Calculated properties

PBEsol run on Cs₂WOCl₅ (I4mm) finished: ΔE_f = -1.67 eV atom⁻¹
r2SCAN run on CaSbO(AsO₄) (P2₁2₁2₁) finished: ΔE_f = -1.92 eV atom⁻¹
r2SCAN run on Ti₃TaIr₂ (P4/mmm) finished: ΔE_f = -0.66 eV atom⁻¹
r²SCAN+rVV10 run on Ce₃GeTe₂ (C2/m) finished: ΔE_f = -1.50 eV atom⁻¹